formula, space group, theory, remark, result
LaNi2Pb, Pmma, PET-OMat-S (machine-learned potential), -, unit cell volume 164.3 Å³; number of atoms in the cell 8
TiMnGe, "Pnma, No. 62", DFT-r2SCAN, -, unit cell volume 181.4 Å³; number of formula units Z 4
rhombohedral antimony(III) iodide, -, SevenNet-0+D3(BJ) (machine-learned potential), -, "conventional cell volume (hexagonal axes, 24 atoms) 973.2 Å³"
NiAu4Cu2, I4/mmm, EAM (force field), -, unit cell volume (14 atoms) 220.2 Å³; volume per atom 15.73 Å³
lanthanum lutetium oxide (LaLuO3), "P21/m, No. 11", MACE-MPA-0 (machine-learned potential), -, cell volume V 146.2 Å³; number of atoms in the cell 10
LiZr31Ga16, "Fmm2, No. 42", DFT-r2SCAN, -, conventional cell volume 3901 Å³; number of formula units Z 4
In4GaAsSb4, "R-3m, No. 166", DFT-PBEsol, -, cell volume (hexagonal axes) 768.5 Å³; number of atoms in the cell 30
MnZrF6, R-3, PBEsol+U, doubtful: it relaxed to a cell whose proportions differ from the given one's by over 8%, unit cell volume (hexagonal axes) 351.3 Å³; number of formula units Z 3; volume per atom 14.64 Å³
MgZnO2, "Cmmm, No. 65", MACE-MPA-0 (machine-learned potential), -, unit cell volume 205.0 Å³; number of formula units Z 4
Lu3AsS2, "P-3m1, No. 164", DFT-PBEsol, -, volume of the unit cell 118.9 Å³; number of formula units Z 1
In5GaP5Sb, Pmm2, DFT-PBEsol, -, volume of the unit cell (Z = 1) 309.7 Å³
Sc6SiGeC2, "Fm-3m, No. 225", DFT (LDA), -, conventional cell volume 657.2 Å³; number of formula units Z 4; volume per atom 16.43 Å³
TaNb3P4, "C2, No. 5", PET-OMAD-S (machine-learned potential), -, unit cell volume 248.6 Å³; number of atoms in the cell 16
TiSiSe, P4/nmm, PET-OMAD-S (machine-learned potential), -, unit cell volume (6 atoms) 94.27 Å³
Ca2Zr7O16, "P-1, No. 2", DFT-r2SCAN, -, volume of the conventional unit cell (Z = 1) 305.2 Å³; volume per atom 12.21 Å³
CaMnO2, "C2/m, No. 12", PET-OMat-S (machine-learned potential), -, cell volume 101.4 Å³; number of formula units Z 2